Computed values

## Mg2Mo3O8 (space group P63mc)
DFT-r2SCAN results
ordinary index of refraction no (E ⊥ c): 2.986
refractive index for light polarized along the c axis: 1.885